Computed values

With DFT-r2SCAN, we obtain for triclinic Tm2S3 (P-1, #2) a unit cell volume (15 atoms) of 363.9 Å³ and a volume per atom of 24.26 Å³.
With DFT-r2SCAN, we obtain for scheelite-type CaMoO4 a unit cell volume of 310.8 Å³ and a number of atoms in the cell of 24.
With DFT-r2SCAN, we obtain for orthorhombic Nd2NiRhC4 (Pmm2, #25) a unit cell volume of 110.4 Å³ and a number of atoms in the cell of 8.
Calculations on triclinic CuNi8F24 (P1, #1) with DFT-r2SCAN yield a unit cell volume of 367.6 Å³, a number of formula units Z of 1 and a volume per atom of 11.14 Å³.
Calculations on TaNbS5 (Pmm2) with MACE-MPA-0 (machine-learned potential) yield a unit cell volume of 318.6 Å³ and a number of formula units Z of 2.
Calculations on cinnabar-type HgO with optB86b-vdW yield a unit cell volume (Z = 3) of 100.6 Å³.
Calculations on rutile MoO2 with PET-OMat-S (machine-learned potential) yield a unit cell volume (Z = 2) of 71.89 Å³.
Calculations on orthorhombic Ga(OH)F2 (Ima2, #46) with r²SCAN+rVV10 yield a unit cell volume (20 atoms) of 197.2 Å³.
With r²SCAN+U, we obtain for monoclinic AlWO4 (C2/m, #12) a unit cell volume of 237.8 Å³ and a number of atoms in the cell of 24.
With DFT-r2SCAN, we obtain for rhombohedral MnGaF6 (R-3, #148) a unit cell volume (hexagonal axes) of 290.5 Å³ and a number of formula units Z of 3.
With SevenNet-l3i5 (machine-learned potential), we obtain for tetragonal Ba2InO3F (P4/nmm, #129) a unit cell volume (Z = 2) of 253.1 Å³.
With DFT-PBEsol, we obtain for lacunar spinel AlV4S8 (F-43m, #216) a unit cell volume (52 atoms) of 860.1 Å³.